First-principles data

Formula & Symmetry & Functional & Remark & Result \\
\hline
Fe$_2$PtNi & R$\bar{3}$m, rhombohedral & HSE12s & another spin order may be lower & magnetic moment 7.92 μB/formula unit \\
Hf$_2$CS$_2$ & P$\bar{3}$m1, trigonal & r²SCAN & - & net magnetic moment 0.00 μB/formula unit \\
K$_2$NaYAl$_2$V$_8$Si$_{14}$O$_{46}$ & P1, triclinic & r2SCAN+U+rVV10 & the magnetic order is undecided & total magnetic moment 4.00 μB/formula unit \\
NbCoRu & Imma & r²SCAN & - & total magnetic moment per formula unit 1.82 μB \\
CoS & P4/nmm & LDA (VWN) & - & magnetic moment 0.13 μB/formula unit \\
RbKMn$_2$Ga$_4$(PO$_4$)$_6$·4H$_2$O & C2, monoclinic & r2SCAN+U & the magnetic order is undecided & net moment m per formula unit 10.0 Bohr magnetons \\
α-CsReO$_4$ & I4$_1$/amd, tetragonal & r²SCAN & - & magnetic moment per formula unit 0.00 μB \\
Pt$_2$GeSi & P2$_1$/m, monoclinic & r²SCAN & - & net magnetisation 0.00 μB per formula unit \\